Calculated properties

beta-TaON, O interstitial; r2SCAN with HSE06 band edges; unpaired-spin count for q = +4 0.00; unpaired-spin count for q = +3 1; unpaired-spin count for q = +2 0.00; unpaired-spin count for q = +1 1; unpaired-spin count for q = 0 0.00; unpaired-spin count for q = -2 0.00
orthorhombic SiAs2 in Pbam, holes; HSE06+SOC; absolute Seebeck coefficient S(T = 300 K) at doping level N = 1e+18 cm⁻³ 430 uV/K; absolute Seebeck coefficient S(T = 300 K) at doping level N = 1e+19 cm⁻³ 239 uV/K; absolute Seebeck coefficient S(T = 300 K) at doping level N = 1e+20 cm⁻³ 96 uV/K; absolute Seebeck coefficient S(T = 300 K) at doping level N = 1e+21 cm⁻³ 27 uV/K
monoclinic Fe2BaAsN2 in P21/m, No. 11; r2SCAN; Vzz at the As nucleus -8.73 ×10²¹ V/m²; quadrupole asymmetry parameter for arsenic 0.19; modulus of the arsenic nuclear quadrupole coupling e²Qq/h 65.7 MHz; highest As NQR frequency 33.0 MHz
hexagonal Sc2AsSe in P63/mmc, No. 194, neutral As vacancy, As-rich conditions; r2SCAN; unrelaxed E_form 4.35 eV; variation of the total magnetic moment 0.0 μ_B
rhombohedral CdKAsO4 in R-3, No. 148; r2SCAN; bulk-to-shear modulus ratio 2.69; longitudinal wave velocity 4.69 km s⁻¹; S-wave velocity VS 2.34 km s⁻¹; Debye sound velocity vD 2.62 km s⁻¹; Debye temperature TD 303 K; lower limit of lattice thermal conductivity 0.79 W/(m K)
I4/mcm TlInTe2(110) on I4/mcm KInTe2(110), fit 2; r2SCAN+rVV10; work of separation (WoS) 0.631 J m⁻²; shortest interatomic distance across the interface 3.63 Å; interfacial dipole 1.33 eV
orthorhombic Cs2Te3 in Cmc21, No. 36; LDA; theoretical minimum direct band gap 0.691 eV
Ba2Sr2Pd in P4/mmm; r2SCAN; Fermi-level DOS projected onto Ba 5d orbitals (per eV per Ba atom) 0.80; Fermi-level DOS projected onto Sr 4d orbitals (per eV per Sr atom) 0.69; Fermi-level DOS projected onto Pd 4d orbitals (per eV per Pd atom) 0.040
Ba2SnAs2 in Immm; MACE-MPA-0 (machine-learned potential); polycrystalline shear modulus in the Voigt-Reuss-Hill approximation 19.63 GPa; isotropic Young's modulus in the Voigt–Reuss–Hill (VRH) scheme 50.28 GPa; polycrystalline Poisson's ratio ν (Hill average) 0.281; polycrystalline longitudinal sound velocity 3.352 km s⁻¹; S-wave velocity of the polycrystalline material 1.850 km s⁻¹; elastic Debye temperature θD 194.4 K
rhombohedral SnCr2MgO6 in R3, No. 146; AM05 (remark: doubtful); orientationally averaged effective hole mass (harmonic average) 3.139 m0
Cd6Se3Te2S in P31m; rSCAN (remark: doubtful: it includes the strain energy of another functional's geometry); formation energy from the elements -0.68 eV per atom
monoclinic PdCuCo10 in Cm, No. 8; PBEsol; DOS near EF (about ±0.4 eV) 0.965 states/eV per atom; degree of spin polarisation around EF -54.82 %; maximum atom-resolved spin moment 1.643 μ_B
monoclinic C18H16N4Pt in C2/c, No. 15; r2SCAN+rVV10; me* 6.10 m0
hexagonal YCaNaH6 in P-6, No. 174; r2SCAN shifted to the HSE06 gap; direct absorption edge (α = 1 μm⁻¹) 4.67 eV; theoretical energy difference ΔE (absorption onset minus band gap) 0.49 eV; direct absorption edge (α = 10 μm⁻¹) 4.72 eV; absorption coefficient at 589 nm from direct transitions 0.00 per μm; ideal PCE at 0.5 μm absorber thickness (direct transitions only) 0.0 %
tetragonal MnCr5Si2 in P-4m2, No. 115; r2SCAN; mean Bader atomic volume of chromium 10.5 Å³; mean Bader atomic volume of manganese 11.1 Å³; mean Bader atomic volume of silicon 14.4 Å³
monoclinic AlAgP2Se6 in C2, No. 5; r2SCAN+rVV10 and r2SCAN (remark: signs depend on the cell's orientation); e34 0.01 C/m2; e36 0.00 C/m2